Simulation summary

MgCd2O3 [Cmc21] by HSE06 -> cell volume V (24 atoms) 350.4 Å³
Na2TlBr3 [Immm, #71] by mBEEF -> cell volume V (12 atoms) 369.9 Å³